Computed values

Be2ZnS3 (Fdd2), Cr atom occupying a Zn lattice site; HSE06; (0/+1) CTL above the VBM 0.88 eV; (0/+1) CTL below the CBM 3.22 eV; (−1/0) CTL above the VBM 2.78 eV; (−1/0) CTL below the CBM 1.32 eV
beta-Ga2O3 (C2/m), C on O's site next to F on O's site; HSE06 (remark: C_O–F_O(+5) may not be converged; the host may rearrange around C_O–F_O(+3)); (+3/+5) CTL above the VBM 1.88 eV; (+3/+5) CTL below the CBM 2.30 eV
indium gallium zinc oxide (R3m), Au at an interstitial site; DD-RSH-CAM (remark: further charges may be stable); (+1/+3) CTL above the VBM 1.78 eV; (+1/+3) CTL below the CBM 2.68 eV; (0/+1) CTL above the VBM 4.44 eV; (0/+1) CTL below the CBM 0.03 eV
4H-silicon carbide, P–F defect pair (P_C–F_i); HSE06 (remark: P_C–F_i(+2) is lower with its parts further apart); (0/+2) CTL above the VBM 0.29 eV; (0/+2) CTL below the CBM 2.85 eV